Compound, Space group, Theory, Conventional cell volume (12 atoms) [Å³]
Al2 As3 Ga1, No. 71, DFT (PBEsol), 221.1